DFT results

| crystal | space group | functional | result |
|---|---|---|---|
| delafossite AgCrO2 | R-3m | r²SCAN+U | unit cell volume (hexagonal axes, Z = 3) 144.2 Å³ |
| NbMgCa4O6 | C2/m, #12 | PBEsol | unit cell volume 292.3 Å³; number of formula units Z 2 |
| Ca3Ag4Ge4 | Immm | r2SCAN | unit cell volume 460.9 Å³; number of atoms in the cell 22 |
| Ru5NiPd2 | I4/mmm, #139 | PET-OMat-S (machine-learned potential) | unit cell volume 220.7 Å³; number of atoms in the cell 16 |
| arsenic monoselenide | P2_12_12_1, #19 | r²SCAN+rVV10 | unit cell volume (16 atoms) 442.2 Å³ |
| HfNF | P2_1/m, #11 | r2SCAN | unit cell volume (6 atoms) 74.94 Å³; volume per atom 12.49 Å³ |
| AlCeTlS4 | P2_1/m, #11 | r²SCAN+rVV10 | unit cell volume 344.4 Å³; number of formula units Z 2 |
| TiMoSe4 | Cmmm, #65 | PBEsol | unit cell volume (12 atoms) 255.3 Å³ |
| K4Si3B3O12Cl | P-43n, #218 | r²SCAN+rVV10 | unit cell volume (46 atoms) 638.9 Å³ |
| chalcopyrite CuTlS2 | I-42d | PET-OMAD-S (machine-learned potential) | unit cell volume 348.2 Å³; number of atoms in the cell 16 |
| V2BaF12 | R-3m, #166 | HSE06 | unit cell volume (hexagonal axes, Z = 3) 725.8 Å³; volume per atom 16.13 Å³ |
| Ru6Al5P | Immm | PBEsol | unit cell volume 309.7 Å³; number of formula units Z 2 |
| AlInPAs | P3m1, #156 | PBEsol | unit cell volume (4 atoms) 96.42 Å³; volume per atom 24.10 Å³ |
| Mo2SSe2Te | P3m1, #156 | rev-vdW-DF2 | unit cell volume (6 atoms) 125.1 Å³ |
| Ga2Al2S2Te3Se | P1 | PBEsol | unit cell volume (10 atoms) 270.8 Å³; volume per atom 27.08 Å³ |
| chalcopyrite copper gallium selenide | I-42d, #122 | LDA | unit cell volume 335.6 Å³; number of atoms in the cell 16; volume per atom 20.97 Å³ |